Computed values

| crystal | symmetry | theory | volume of the conventional unit cell [Å³] | number of atoms in the cell |
|---|---|---|---|---|
| Pd₅Te | C2/m, #12 | r²SCAN | 191.6 | 12 |